{"formula": "ScNiRuAl", "sg": "F-43m", "xc": "r²SCAN", "formation energy relative to the convex hull [meV atom⁻¹]": 8, "cohesive energy of the solid [eV atom⁻¹]": 5.32, "D(E_F) [per eV per atom]": 0.17, "bare Sommerfeld coefficient [mJ/(mol K²)]": 1.64, "theoretical density [g/cm^3]": 6.81}
{"formula": "Cu2 In3 Pd1 Sc3", "sg": "#189", "xc": "r²SCAN", "formation energy relative to the convex hull [meV atom⁻¹]": 26, "cohesive energy of the solid [eV atom⁻¹]": 4.01, "D(E_F) [per eV per atom]": 0.49, "bare Sommerfeld coefficient [mJ/(mol K²)]": 10.44, "theoretical density [g/cm^3]": 6.98}
{"formula": "Co5Ni", "sg": "P4/mmm", "xc": "PBEsol+DMFT", "linear specific heat coefficient γ [mJ/(mol K²)]": 93.48}
{"formula": "Bi1 In1 S4 Zn1", "sg": "#74", "xc": "r²SCAN", "vibrational contribution to the entropy at 50 K [J/(mol K)]": 32.9, "vibrational contribution to the entropy at 100 K [J/(mol K)]": 87.5, "vibrational contribution to the entropy at 200 K [J/(mol K)]": 178.5, "vibrational contribution to the entropy at 298 K [J/(mol K)]": 240.8, "vibrational contribution to the entropy at 600 K [J/(mol K)]": 358.4, "vibrational contribution to the entropy at 1000 K [J/(mol K)]": 446.6}
{"formula": "Ag3 Ba6 Pd1", "sg": "#14", "xc": "r²SCAN", "formation energy relative to the convex hull [meV atom⁻¹]": 46, "cohesive energy of the solid [eV atom⁻¹]": 2.75, "D(E_F) [per eV per atom]": 0.63, "bare Sommerfeld coefficient [mJ/(mol K²)]": 14.9, "theoretical density [g/cm^3]": 4.85}
{"formula": "Ag1 Co2 Zr2", "sg": "#71", "xc": "PBEsol+DMFT", "linear specific heat coefficient γ [mJ/(mol K²)]": 13.345}
{"formula": "Pt5Al3", "xc": "r²SCAN", "reaction volume change ΔV/V_0 (elements → compound) [%]": -6.42, "heat of formation [kJ/mol]": -740.8, "energy relative to competing phases [kJ/mol]": -2.48}
{"formula": "MnSiF6", "sg": "R-3", "xc": "r2SCAN+U, quasi-harmonic to first order, at constant pressure, with the electrons' part, if any", "C_p(300 K) from r2SCAN+U [J/(mol K)]": 153.6}
{"formula": "Rb5Pu3O12", "sg": "P-62m", "xc": "r2SCAN+U", "formation energy relative to the convex hull [meV atom⁻¹]": 22, "D(E_F) [per eV per atom]": 0.05, "bare Sommerfeld coefficient [mJ/(mol K²)]": 2.2, "theoretical density [g/cm^3]": 5.94, "DOS at E_F with SOC [per eV per atom]": 0.05}
{"formula": "Y8PTe3Se3", "sg": "R-3m", "xc": "r2SCAN+rVV10", "formation energy relative to the convex hull [meV atom⁻¹]": 67, "cohesive energy of the solid [eV atom⁻¹]": 5.28, "D(E_F) [per eV per atom]": 0.34, "bare Sommerfeld coefficient [mJ/(mol K²)]": 12.0, "theoretical density [g/cm^3]": 5.53, "formation enthalpy with spin-orbit coupling [eV atom⁻¹]": -1.683}
{"formula": "Fe1 La1 Si2", "sg": "#63", "case": "(001)-oriented surface, 8.0 Å film", "xc": "PBEsol+DMFT", "linear specific heat coefficient γ [mJ/(mol K²)]": 40.88}
{"formula": "Mn8 Mo1 Sc3", "sg": "#1", "xc": "r²SCAN", "formation energy relative to the convex hull [meV atom⁻¹]": 62, "cohesive energy of the solid [eV atom⁻¹]": 3.68, "D(E_F) [per eV per atom]": 0.78, "bare Sommerfeld coefficient [mJ/(mol K²)]": 22.1, "theoretical density [g/cm^3]": 5.79}